Calculations on C16H14O2S in P-1 with r2SCAN+rVV10 yield an energy above hull of 176 meV/atom, a cohesive energy of 5.11 eV/atom and a density of 1.42 g/cm³.

With PBEsol+DMFT, we obtain for K replacing La (next to 8 Co, 6 Ge, 4 La and 4 P) in tetragonal La$_2$Co$_4$Ge$_3$P in P4mm, tetragonal (site fraction 1/6) a largest lasting moment of a d shell in the paramagnet of 0.373 μB and a largest instantaneous moment of a d shell of 1.429 μB.

With r²SCAN, we obtain for tetragonal La$_2$HfIr$_4$Si$_3$ in P$\bar{4}$m2, tetragonal (remark: metallic, and in good metals electrons carry most of the heat) a bulk over shear modulus of 2.48, a longitudinal sound speed of 4.68 km/s, a transverse sound speed of 2.40 km/s, a mean sound speed of 2.69 km/s, a Debye temperature of 302 K and a minimum lattice thermal conductivity of 0.75 W/(m K).

With r2SCAN+U, we obtain for rhombohedral MnSc$_2$GeO$_6$ in R3, rhombohedral a largest atomic moment of 4.20 μB, a magnetisation of 0.00 T and a lead of parallel spins over the best other order of -4 meV per magnetic atom.

Calculations on rhombohedral Te$_2$P$_2$Se in R$\bar{3}$m, rhombohedral with HSE06+D3 yield a calculated band gap of 0.5 eV.

With r²SCAN, we obtain for the (10-10) surface of TaC in P63/mmc a surface energy of 2.3 J/m2. In the lab, TaC (phase not stated) shows a mean surface energy of 1.29 J/m² (1373 K).

With r²SCAN, we obtain for orthorhombic CaYGa$_3$O$_7$ in Cmm2, orthorhombic (remark: signs depend on the cell's orientation) a second-harmonic coefficient (d32) of 0.45 pm/V, a second-harmonic coefficient (d31) of -0.13 pm/V and a second-harmonic coefficient (d33) of -0.13 pm/V.

Calculations on the Li interstitial in tetragonal YPS$_4$ in I4$_1$/acd, tetragonal (at the allowed chemical potentials that minimize its formation energy) with r2SCAN with HSE06 band edges (remark: further charges may be stable) yield a formation energy with Fermi level at valence band top (charge +1) of -1.09 eV.

With r2SCAN+U, we obtain for tetragonal Mg$_{14}$FeVO$_{16}$ in P4/mmm, tetragonal a net moment of 0.0 μB/atom.

With r2SCAN+rVV10, we obtain for glassy TiO$_2$-GeO$_2$-Ta$_2$O$_5$ (38.6 mol% GeO$_2$ and 17 mol% Ta$_2$O$_5$, balance TiO$_2$) (remark: a learned potential made the glass) an electronic dielectric constant of 3.89 and a static dielectric constant of 14.6.

Calculations on trigonal Sn$_2$Ge$_3$C in P3m1, trigonal ((10$\bar{1}$0)-plane biaxial strain: -1.2%) with MACE-MPA-0 (machine-learned potential) yield a lowest optical phonon at the zone centre (negative if imaginary) of 40.36 cm⁻¹.

Calculations on monoclinic Sr$_3$MoO$_6$ in C2/m, monoclinic with r²SCAN yield an elastic constant (C11) of 203 GPa, an elastic constant (C12) of 48.5 GPa, an elastic constant (C13) of 82.3 GPa, an elastic constant (C22) of 177 GPa, an elastic constant (C23) of 98.9 GPa and an elastic constant (C33) of 190 GPa.

Calculations on Y2Cu3Zn2 in C2/m with r²SCAN yield a mean Bader charge (Y) of 1.60 e, a mean Bader charge (Cu) of -0.63 e and a mean Bader charge (Zn) of -0.65 e.

With GGA-PBEsol, we obtain for Y4CoCuPd in P2/m an elastic Debye temperature of 246.1 K.

With r2SCAN+rVV10, we obtain for Fm$\bar{3}$m iridium(111) with a P$\bar{3}$m1 calcium hydroxide (0001) overlayer (remark: an idealized interface; this method failed its lab check) an inverse interface capacitance with relaxed ions of -6.4 m²/F and an added equivalent oxide thickness with relaxed ions of -2.2 Å.

With r2SCAN shifted to the HSE06 gap, we obtain for tetragonal Cu$_2$HgO$_4$ in I4$_1$/a, tetragonal a refractive index at 589 nm (across c) of 3.08 and a refractive index at 589 nm (along c) of 3.97.

With r²SCAN, we obtain for Ba2MnO3 in Pnma a bulk modulus of 75 GPa.

Calculations on monoclinic Ag$_3$MoCl$_7$ in Cm, monoclinic with r2SCAN+U+rVV10 yield a site moments (Mo) of 1.59 μB.

With GGA-PBEsol, we obtain for tetragonal Hf$_2$AuSi$_2$ in P4/mbm, tetragonal a density of states within about 0.4 eV of the Fermi level of 0.389 states/eV per atom.

Calculations on tetragonal Mn$_2$IrS$_4$ in P4$_1$22, tetragonal with HSE06 yield a calculated least direct gap of 0.88 eV and a calculated band gap with spin-orbit coupling of 0.69 eV.

With r²SCAN, we obtain for monoclinic CeRuGeSi in P2$_1$/m, monoclinic a net moment of 0.0 μB/atom.

Calculations on a random alloy of Ti0.75Hf0.25 in P63/mmc with r²SCAN yield a mean nearest neighbour distances (Ti–Ti) of 2.95 Å, a mean nearest neighbour distances (Ti–Hf) of 2.99 Å and a mean nearest neighbour distances (Hf–Hf) of 3.05 Å.

With r2SCAN+rVV10, we obtain for tetragonal PbCdSnCl6 in P4_2nm, No. 102 a field gradient Vzz (Pb) of -5.46 ×10²¹ V/m², a field gradient's asymmetry (Pb) of 0.92, a field gradient Vzz (Cd) of -1.58 ×10²¹ V/m², a field gradient's asymmetry (Cd) of 0.62, a field gradient Vzz (Sn) of -2.12 ×10²¹ V/m² and a field gradient's asymmetry (Sn) of 0.66.

With r²SCAN, we obtain for cubic HfFe$_4$Rh in F$\bar{4}$3m, cubic a sizes of spin moments (with spin-orbit coupling, Hf) of 0.38 μB, a sizes of spin moments (with spin-orbit coupling, Fe) of 2.72 μB, a sizes of spin moments (with spin-orbit coupling, Rh) of 0.94 μB and a net spin moment (with spin-orbit coupling) of 10.73 μB per formula unit.